First-principles data

crystal; symmetry; method; La-site V_zz [×10²¹ V/m²]; La-site field-gradient asymmetry parameter; absolute value of the nuclear quadrupole coupling constant of lanthanum [MHz]; highest La NQR frequency [MHz]; Co-site V_zz [×10²¹ V/m²]; Co-site field-gradient asymmetry parameter
lanthanum cobalt silicide La12Co6Si; Im-3, #204; r2SCAN; 7.17; 0.76; 35.7; 7.18; -3.60; 0.10